{"compound": "Sr2Cu3O4Br2", "space_group": "I4/mmm", "system": "(112) surface, ending in Sr over CuO2Br2, from the bulk band edges", "method": "r2SCAN", "E_vac − E_VBM [eV]": 3.79}
{"compound": "Ca2NiSn3", "space_group": "Cm", "method": "r2SCAN", "L*": 78, "colour parameter a*": 1, "colour coordinate b*": 0.00, "chroma in the CIE L*a*b* colour space": 1}